Crystal	Space group	Functional	Reflectance at 450 nm [%]	Reflectance at 550 nm [%]	Reflectance at 633 nm [%]	Reflectance at 650 nm [%]
InSnTe2	R-3m	r2SCAN+rVV10	61	68	64	62
MgZrAgZn	F-43m	DFT (r2SCAN)	53	50	52	53
ZrZnIn2	P4/mmm	DFT (r2SCAN)	61	57	56	55
LaSc2Au4Zn	R-3m	DFT (r2SCAN)	46	50	61	63
MoRh2Ir	Ama2	DFT (r2SCAN)	69	66	65	65
Fe2TaSn	Fm-3m	DFT (r2SCAN)	47	46	52	52
La2Rh4GeSi3	P-4m2	DFT (r2SCAN)	44	42	53	54
BaTiRuP2	I-4m2	DFT (r2SCAN)	37	38	46	46